DFT results

Calculations on BaAg2GeSe2S2 (space group C2) with r2SCAN+rVV10 and r2SCAN (remark: signs depend on the cell's orientation) yield a piezoelectric strain coefficient (d14) of -1.2 pC/N, a piezoelectric strain coefficient (d16) of -2.2 pC/N, a piezoelectric strain coefficient (d21) of -6.6 pC/N, a piezoelectric strain coefficient (d22) of 2.5 pC/N, a piezoelectric strain coefficient (d23) of 2.5 pC/N and a piezoelectric strain coefficient (d25) of -3.4 pC/N.